{"compound": "orthorhombic B6LaV2", "space_group": "Immm", "method": "PBE", "density [g/cm³]": 5.61, "energy above competing phases [meV/atom]": 42, "cohesive energy [eV/atom]": 6.49, "states at Fermi level [per eV per atom]": 0.46}
{"compound": "LiSrAs", "space_group": "P4/nmm", "method": "r²SCAN", "density [g/cm³]": 4.02, "energy above competing phases [meV/atom]": 6, "cohesive energy [eV/atom]": 3.28}
{"compound": "orthorhombic Cl4FeTl", "space_group": "Pmn21", "method": "PBE", "density [g/cm³]": 3.19, "cohesive energy [eV/atom]": 3.06}
{"compound": "spinel sodium wolframate", "method": "PBEsol", "density [g/cm³]": 5.16}
{"compound": "orthorhombic O7Sc2Zr2", "space_group": "Cmm2", "method": "r²SCAN", "density [g/cm³]": 4.76, "energy above competing phases [meV/atom]": 220, "cohesive energy [eV/atom]": 7.15}
{"compound": "monoclinic hafnium molybdate", "space_group": "C2/c", "method": "r²SCAN", "density [g/cm³]": 5.83, "energy above competing phases [meV/atom]": -6, "cohesive energy [eV/atom]": 6.22}
{"compound": "tetragonal LaLiSe2", "space_group": "I41/amd", "method": "r2SCAN+rVV10", "density [g/cm³]": 4.79, "energy above competing phases [meV/atom]": 55, "cohesive energy [eV/atom]": 4.76}
{"compound": "Mg(OH)Cl", "space_group": "P21/m", "method": "rev-vdW-DF2", "density [g/cm³]": 2.26}
{"compound": "triclinic iodine(III) chloride (ICl3)", "space_group": "P-1", "method": "rev-vdW-DF2", "density [g/cm³]": 3.22, "energy above competing phases [meV/atom]": -76, "measured": "density = 3.202 g/cm³"}
{"compound": "tetragonal AuBr2Rb", "space_group": "I-42m", "method": "r2SCAN+rVV10", "density [g/cm³]": 5.58, "energy above competing phases [meV/atom]": 43, "cohesive energy [eV/atom]": 2.96}
{"compound": "antiperovskite AlLa3N", "space_group": "Pm-3m", "method": "r²SCAN", "density [g/cm³]": 5.73, "energy above competing phases [meV/atom]": -65, "cohesive energy [eV/atom]": 4.92, "states at Fermi level [per eV per atom]": 0.46}
{"compound": "monoclinic Ag2GaISe2", "space_group": "Cc", "method": "r2SCAN+rVV10", "density [g/cm³]": 5.70, "cohesive energy [eV/atom]": 3.08}